Pd3InSn2 (space group P-6m2, hexagonal) was studied in r2SCAN, where its lattice parameter a equals 5.620 Å, its unit-cell edge length c equals 4.498 Å, its mass density equals 9.065 g/cm^3, its mean NN distance equals 2.778 Å, its shortest Sn nearest-neighbour distance equals 2.771 Å and its longest Sn bond length in the first coordination shell equals 2.810 Å.
Within r²SCAN+rVV10, Fm-3m LaS(100) on Pm-3m NdB6(111) is found to have an interfacial work of separation of 1.17 J m⁻², a minimum interfacial distance of 2.68 Å and a work function of the film minus that of the substrate of -2.17 eV.